First-principles data

## Hg6Cs2S7 [P42nm]
r2SCAN+rVV10 results
mass per unit volume: 6.62 g/cc
energy above the convex hull of competing phases: 74 meV atom⁻¹
cohesive energy: 2.31 eV atom⁻¹
measured: density = 6.94 g/cm³ (tetragonal)